DFT results

formula & symmetry & system & method & remark & result \\
\hline
Ga$_2$GeTe & I$\bar{4}$2d & Ge$_\text{i}$ & r2SCAN+rVV10 with HSE06 band edges & further charges may be stable & emission FWHM at 300 K for hole capture in charge state -2 0.25 eV \\
rhombohedral TiBaO$_3$ & R3m & Ni$_\text{i}$ & r2SCAN with HSE06 band edges & further charges may be stable & emission FWHM at 300 K for hole capture in charge state +1 0.72 eV \\